Computed values

According to the Bethe-Salpeter equation (on r2SCAN's bands), rhombohedral neodymium aluminate has a Bethe-Salpeter binding energy Eb of the first singlet exciton of 0.374 eV, an energy difference ΔE between the first non-dark singlet state and the lowest singlet state of 374 meV and a ΔEST of 27.4 meV. According to the Bethe-Salpeter equation (on r2SCAN's bands), TiPdBa2O5 (P4/mmm) has a Bethe-Salpeter binding energy Eb of the first singlet exciton of 0.610 eV, an energy difference ΔE between the first non-dark singlet state and the lowest singlet state of 512 meV and a ΔEST of 375.8 meV. According to the Bethe-Salpeter equation (on r2SCAN's bands), ZrSn(BO3)2 (R-3) has a Bethe-Salpeter binding energy Eb of the first singlet exciton of 0.655 eV, a ΔEST of 476.9 meV, an oscillator strength of the first bright exciton along its strongest polarization direction of 5.68 per nm³, a total oscillator strength density of the lowest-lying bright exciton of 3.79 per nm³, an energy difference ΔE between the first non-dark singlet state and the lowest singlet state of 0.000 meV and an energy of the first bright exciton relative to the lowest singlet exciton of 0.000 meV. At the the Bethe-Salpeter equation (on r2SCAN's bands) level, Cu3K2Se2Br (R-3m) shows a Bethe-Salpeter binding energy Eb of the first singlet exciton of 0.356 eV, an energy of the first bright exciton relative to the lowest singlet exciton of 0.000 meV, an energy difference ΔE between the first non-dark singlet state and the lowest singlet state of 0.000 meV, a total oscillator strength density of the lowest-lying bright exciton of 1.78 per nm³, an oscillator strength of the first bright exciton along its strongest polarization direction of 2.7 per nm³ and a ΔEST of 25.0 meV.